## La2CuSe4 (P21/m)
r2SCAN+rVV10 results
average volume of lanthanum atoms by Bader partitioning: 21.3 Å^3
average volume of copper atoms by Bader partitioning: 13.4 Å^3
average volume of selenium atoms by Bader partitioning: 29.0 Å^3

## rhombohedral Ba3SrY2Sb2O12 (R3, no. 146)
r²SCAN results
E above hull: 9 meV per atom
cohesive energy per atom: 5.71 eV per atom
crystallographic density D_x: 6.25 g cm⁻³
E_form (SOC): -2.938 eV per atom

## orthorhombic zirconia (Pca2_1, no. 29), substitutional calcium impurity at the zirconium site (CaZr), in the growth environment that most promotes this defect
r2SCAN with HSE06 band edges results
remark: further charges may be stable
formation energy with the Fermi level at midgap: 0.15 eV

## ZnNbF6 (P-1)
r²SCAN results
magnetic moment on the niobium atom: 0.49 μB